Computed values

At the r2SCAN meta-GGA level, ScTiN2 (#194) shows a net magnetic moment per formula unit of 0.00 μB.

According to r2SCAN+rVV10, K2LiEuI6 (Fm-3m) has a net magnetic moment per formula unit of 6.03 μB.

At the r2SCAN meta-GGA level, Ti6InBi (#200) shows a net magnetic moment per formula unit of 6.90 μB.

According to r2SCAN+rVV10, Sc2Nb3Ge3 (#38) has a net magnetic moment per formula unit of 0.00 μB.

At the v2-sregTM level, Lu2Mn3NiGe4 (#21) (remark: another spin order may be lower) shows a net magnetic moment per formula unit of 5.20 μB.

According to HSE06 hybrid DFT, TiV3C2N2 (#187) (remark: another spin order may be lower) has a net magnetic moment per formula unit of 3.68 μB.

At the r2SCAN meta-GGA level, Sc8Zr7N6 (#166) shows a net magnetic moment per formula unit of 0.00 μB.

According to r2SCAN meta-GGA, KLaAlNbO6 (#216) has a net magnetic moment per formula unit of 0.00 μB.

At the r2SCAN meta-GGA level, Co2Pt (C2/m) shows a net magnetic moment per formula unit of 4.4 μB.

At the r2SCAN meta-GGA level, Mg6RuO8 (#225) shows a net magnetic moment per formula unit of 0.00 μB.

At the r2SCAN meta-GGA level, LaIr2Ga2 (#129) shows a net magnetic moment per formula unit of 0.00 μB.

According to HSE06 hybrid DFT, Mn2In2O7 (Fd-3m) has a net magnetic moment per formula unit of 6.00 μB.

According to GGA-PBE, rock-salt TiC (#225) has a net magnetic moment per formula unit of 0.00 μB.

At the r2SCAN+rVV10 level, TiGeSe (#129) shows a net magnetic moment per formula unit of 0.00 μB.

According to r2SCAN meta-GGA, NiGe35Si4 (#82) has a net magnetic moment per formula unit of 0.00 μB.

According to r2SCAN meta-GGA, GaNbO3 (#8) has a net magnetic moment per formula unit of 0.00 μB.

According to r2SCAN meta-GGA, SrCa2Ga2Si2 (#71) has a net magnetic moment per formula unit of 0.00 μB.

At the r2SCAN+D4 level, Ho3AlC3 (P3m1) (remark: 4f moments left out; the magnetic order is undecided) shows a net magnetic moment per formula unit of 0.00 μB.

According to DFT-LDA, Mn5Se8 (#12) (remark: another spin order may be lower) has a net magnetic moment per formula unit of 2.09 μB.

According to r2SCAN meta-GGA, Hf3N4 (#62) has a net magnetic moment per formula unit of 0.00 μB.

At the HSE06 hybrid DFT level, Rb2ZnGeTe4 (#121) shows a net magnetic moment per formula unit of 0.00 μB.

According to LAK, B2 TiCo has a net magnetic moment per formula unit of 0.88 μB.

According to r2SCAN meta-GGA, Mg4Fe4Co2AlGe6 (Cmm2) has a net magnetic moment per formula unit of 0.00 μB.

According to r2SCAN+rVV10, Mg2Fe2Se5 (#164) has a net magnetic moment per formula unit of 0.00 μB.